Q: What does r²SCAN give for Al3PSe3 in C2221?
A: The E_f is -0.93 eV/atom.

Q: What does r²SCAN give for GaAgSiSe4 in P1?
A: The E_f is -0.52 eV/atom.